With r²SCAN, we obtain for GdLuCu2O2S2 (P4mm) a calculated smallest direct band-gap energy Eg,dir of 1.80 eV.
Calculations on CoRhAsO6 (No. 163) with r2SCAN+U yield a Bader partial charge averaged over Co sites of 1.56 e, a Bader partial charge averaged over Rh sites of 1.75 e, a Bader partial charge averaged over As sites of 2.84 e and a Bader partial charge averaged over O sites of -1.03 e.
With r²SCAN, we obtain for Sc4IrZn2Ga (R-3m) a resistivity–mean free path product along the worst axis of 24.5 ×10⁻¹⁶ Ω m².
With GGA-PBEsol, we obtain for As2Te2Se (P21/m) (remark: doubtful) an electronic DOS in a window of about ±0.2 eV centered on the Fermi energy of 0.264 states/eV per atom.
Calculations on Rb2AuBr7 (No. 139) with r2SCAN + SOC yield a valence-band spin splitting of 0.00 meV, a valence-band spin-splitting constant of 0.00 eV Å, a conduction-electron spin splitting of 0.00 meV and a conduction-band spin-splitting coefficient α of 0.00 eV Å.
With r²SCAN, we obtain for LaCo5P3 (Cmcm) a net magnetization of 0.36 Bohr magnetons per atom.
Calculations on La2IrPd (No. 11) with r²SCAN yield a dNN(La–Ir) of 2.93 Å and a dNN(Ir–Pd) of 2.97 Å.
With DFT-LDA, we obtain for LiBSnO4 (No. 82) a calculated lowest direct bandgap of 3.476 eV.